DFT results

DFT-HSE06 gives RaSrTe$_{4}$ (I422) a computed VBM–CBM gap of 1.10 eV.
DFT-r2SCAN predicts that LaThSi$_{2}$ (Amm2) has a maximum on-site magnetic moment of 0.05 μ_B, a net magnetization of 0.03 T, a Fermi-level spin polarization magnitude of 22 % and a magnetic energy difference ΔE = E$_{other}$ − E$_{FM}$ (lowest-energy other order) of 1 meV per magnetic atom.
r2SCAN+rVV10 predicts that Cs2TiN2 (Ibam) has a theoretical density of 4.66 g/cm^3 and a cohesive energy E$_{c}$ of 4.05 eV atom⁻¹.
DFT-r2SCAN gives Ra$_{2}$BaTeO$_{6}$ (R-3) an atomic volume of 17.6 Å^3/atom.
revPBE gives HfRuPdSi$_{2}$ (I-4m2) an E$_{f}$ of -0.66 eV atom⁻¹.
DFT-r2SCAN predicts that Ir$_{2}$SbAsTe$_{2}$ (P2$_{1}$) has a computed VBM–CBM gap of 0.91 eV.
PBE-D3 gives the ZIF built from Be nodes and linkers having Cl in position 2 and H in positions 4 and 5 a bulk modulus B (isotropic strain) of 14.4 GPa, an optical refractive index of 1.422 and a static relative permittivity of 2.21.
DFT-PBEsol gives a (001) surface slab of WMo (~13 Å thick ({110} of the parent cubic lattice)) a computed VBM–CBM gap of 0.00 eV.
PBEsol with the coupling to phonons gives SrNbO3 (Pnma) a Sommerfeld coefficient of 3.58 mJ/(mol K²).
PET-OMat-S (machine-learned potential) predicts that In$_{2}$AlPSb$_{2}$ (I-4m2) (remark: without LO-TO splitting) has a highest-frequency Γ mode without LO–TO splitting of 313 cm⁻¹.
DFT-PBEsol gives Zr$_{3}$InN (Imma) an atomic volume of 17.8 Å^3/atom.
DFT (LDA) gives TaRu$_{2}$Al (P4/mmm) an E$_{f}$ of -0.68 eV atom⁻¹.
DFT-r2SCAN predicts that D019 Ti$_{3}$Sn (P6$_{3}$/mmc) has an atomic volume of 17.8 Å^3/atom.
DFT (LDA) gives TiVB$_{2}$ (P4/mmm) a lowest Γ-point phonon frequency excluding acoustic modes (imaginary reported as negative) of 248.1 cm⁻¹.
r2SCAN+U gives Cr$_{2}$O$_{3}$(AsO$_{4}$) (P2$_{1}$) a theoretical density of 3.30 g/cm^3 and a decomposition energy (negative if stable) of 31 meV atom⁻¹.
r2SCAN linear response, Monte Carlo predicts that Sr$_{2}$NiH$_{2}$O$_{2}$ (I4/mmm) has a T_N (linear response) of 593 K.
r2SCAN+rVV10 gives Cs$_{2}$AuSb (Cmcm) an atomic volume of 40.7 Å^3/atom.
DFT-r2SCAN predicts that BaSn4O2(BO3)2 (P-1) has a theoretical density of 4.39 g/cm^3 and a cohesive energy E$_{c}$ of 5.40 eV atom⁻¹.
r2SCANh predicts that BaZnAs$_{2}$ (Imm2) has an atomic volume of 25.3 Å^3/atom.
r2SCAN+rVV10 predicts that KMgI$_{3}$ (P6$_{3}$/m) has an atomic volume of 38.3 Å^3/atom.
r2SCAN+D4 predicts that PH$_{2}$Cl (P2$_{1}$) has an E$_{f}$ of -0.28 eV atom⁻¹.
DFT (LDA) gives ZrSnSe$_{4}$ (C2/m) (remark: doubtful: it includes the strain energy of another functional's geometry) an E$_{f}$ of -0.78 eV atom⁻¹.
PET-MAD-S 1.6 (machine-learned potential) gives Re$_{3}$Ir (I4/mmm) an atomic volume of 14.5 Å^3/atom.
DFT-r2SCAN gives LiPt$_{2}$Cu (Imma) a theoretical density of 13.90 g/cm^3, a decomposition energy (negative if stable) of 54 meV atom⁻¹, a cohesive energy E$_{c}$ of 4.59 eV atom⁻¹ and a density of states at the Fermi level of 0.46 per eV per atom.